| compound | space group | method | result |
|---|---|---|---|
| Ca6Zr7Tc(BO3)14 | R-3 | r²SCAN | unit-cell volume (hexagonal axes, 210 atoms) 2381 Å³; volume per atom 11.34 Å³ |
| platinum(IV) selenide (PtSe<sub>2</sub>) | P2<sub>1</sub>/c | r²SCAN+D4 | unit-cell volume (Z = 2) 136.3 Å³ |